tetragonal RbZn2AsSe (I-4m2, No. 119) by r2SCAN+D3(BJ) -> cell volume 279.5 Å³, number of atoms in the cell 10, volume per atom 27.95 Å³
gamma-MnO2 (C2/m, No. 12) by SevenNet-0 (machine-learned potential) (remark: not the ground state) -> unit cell volume (Z = 6) 186.8 Å³, volume per atom 10.38 Å³
tetragonal CdAg2SnTe4 (I-42m, No. 121) by GGA-PBEsol -> unit cell volume 525.1 Å³, number of atoms in the cell 16
rhombohedral Li4CaAs2 (R-3m, No. 166) by GGA-PBEsol -> unit cell volume (hexagonal axes, 21 atoms) 368.7 Å³
trigonal RbIrSbO6 (P312, No. 149) by GGA-PBEsol (remark: doubtful) -> conventional cell volume 152.0 Å³, number of formula units Z 1
cubic ordered LiBa0.5Ca0.5H3 (Fm-3m, No. 225) by MACE-MPA-0 (machine-learned potential) -> unit cell volume 458.9 Å³, number of atoms in the cell 40
trigonal Pb2Zn2S3Se (P3m1, No. 156) by r²SCAN -> unit cell volume 217.7 Å³, number of formula units Z 1, volume per atom 27.21 Å³
ScSb3Se4Te2 (Pm) by vdW-DF3-opt1 -> cell volume V (Z = 1) 278.1 Å³, volume per atom 27.81 Å³
tetragonal SiC (P42/mnm, No. 136) by GGA-PBEsol -> unit-cell volume (8 atoms) 86.39 Å³
cubic K4SnS4 (P-43n, No. 218) by r2SCAN+rVV10 -> cell volume (Z = 8) 2174 Å³
monoclinic ordered In0.25Ga0.5Al0.25P (Cm, No. 8) by GGA-PBE -> unit cell volume 354.3 Å³, number of atoms in the cell 16
monoclinic RbHf6(CN2)2F21 (C2/m, No. 12) by r2SCANh -> unit-cell volume 2199 Å³, number of atoms in the cell 136
orthorhombic AlB7N8 (Pmm2, No. 25) by rev-vdW-DF2 -> unit-cell volume (Z = 1) 151.0 Å³
NaCuO2 (Cmcm) by r2SCAN+U -> volume of the conventional unit cell 363.8 Å³, number of atoms in the cell 32, volume per atom 11.37 Å³
tetragonal La2ThRe2N6 (I4/mmm, No. 139) by r²SCAN -> unit cell volume (22 atoms) 307.8 Å³
tetradymite-type Sb2SeTe2 (R-3m) by r2SCAN+D3(BJ) -> conventional cell volume (hexagonal axes) 463.1 Å³, number of formula units Z 3, volume per atom 30.88 Å³